Ti₆CoSe₂ (P-62m), (10-10) face, 5.9 Å thin film; DFT (PBEsol); vacuum work function 3.80 eV
amorphous Al68Si32 oxynitride with 31% N; r²SCAN+rVV10 (remark: a learned potential made the glass); site-averaged Al Born charge 2.78 e; site-averaged N Born charge -2.23 e; site-averaged O Born charge -1.91 e; site-averaged Si Born charge 3.15 e
Y4Cu3AgSe8 (P3m1); DFT (r2SCAN); heat of formation -1.43 eV atom⁻¹
Cs₂TbHoS₄ (P-3m1); r²SCAN+rVV10 shifted to the HSE06 gap; refractive index perpendicular to the c axis at 589 nm 2.30; refractive index along the c axis at 589 nm 2.23
Na2Pd(SeO3)2 (C2/m); DFT (r2SCAN); number of electrons in occupied 4d states per Pd atom 8.6; normalized first moment of the occupied Pd 4d projected density of states about the VBM -1.26 eV; number of electrons in occupied 4p states per Se atom 2.2; normalized first moment of the occupied Se 4p projected density of states about the VBM -5.35 eV; number of electrons in occupied 2p states per O atom 4.9; normalized first moment of the occupied O 2p projected density of states about the VBM -3.36 eV
nickel(001) on a N-terminated ε-TaN-structured tantalum nitride (11−21) substrate; r²SCAN+rVV10; work of separation 3.41 J/m²; W_adh (upper limit 2 × metal surface energy) 3.41 J/m²; contact angle 80 °; interlayer distance at the interface 1.42 angstrom
YCuS2 (P2/m); hybrid DFT (HSE06); ε∞ 6.54; refraction index 2.56; Δn 0.086; reflectance R (hν < Eg) 0.192; electronic contribution to the polarizability 12.7 Å³ per formula unit
LiBaAs (P-6m2), hole carriers; HSE06 + SOC; thermopower at 600 K for a doping level of 1e+18 cm⁻³ 548 μV/K; thermopower at 600 K for a doping level of 1e+19 cm⁻³ 353 μV/K; thermopower at 600 K for a doping level of 1e+20 cm⁻³ 181 μV/K; thermopower at 600 K for a doping level of 1e+21 cm⁻³ 74 μV/K